DFT results

[DFT (LDA)] AlGaSb2 (space group P-4m2): volume of the conventional unit cell = 112.4 Å³, number of formula units Z = 1, volume per atom = 28.09 Å³
[DFT (LDA)] ZrSrC2I2 (space group Cm): volume of the unit cell (Z = 2) = 277.7 Å³, volume per atom = 23.14 Å³